Simulation summary

formula & space group & system & theory & result \\
\hline
LaBi2O4I & No. 123 & - & r2SCAN, harmonic & ratio of the lowest phonon gap's upper edge to its lower (1 if there is no gap) by r2SCAN 1; zero-point energy by r2SCAN 42.6 meV per atom; vibrational entropy at 298 K by r2SCAN 244.8 J/(mol K) \\
Sc6Zr2N7 & Fm-3m & element: Zr & r2SCAN, harmonic & ratio of the lowest phonon gap's upper edge to its lower (1 if there is no gap) by r2SCAN 1.05; zero-point energy by r2SCAN 66.8 meV per atom; vibrational entropy at 298 K by r2SCAN 246 J/(mol K); mean frequency of Zr's vibrations by r2SCAN 205 cm⁻¹; mean force constant of Zr by r2SCAN 249 N/m; root-mean-square displacement of Zr along one axis at 0 K by r2SCAN 0.0316 Å \\
lutetium tin carbide (Lu3SnC) & No. 221 & - & r2SCAN+rVV10, harmonic & ratio of the lowest phonon gap's upper edge to its lower (1 if there is no gap) by r2SCAN 2.26; zero-point energy by r2SCAN 34.5 meV per atom; vibrational entropy at 298 K by r2SCAN 180.5 J/(mol K) \\
rubidium copper niobium telluride (Rb2CuNbTe4) & No. 70 & - & r2SCAN+rVV10, harmonic & ratio of the lowest phonon gap's upper edge to its lower (1 if there is no gap) by r2SCAN 1.13; zero-point energy by r2SCAN 19.6 meV per atom; vibrational entropy at 298 K by r2SCAN 383.2 J/(mol K) \\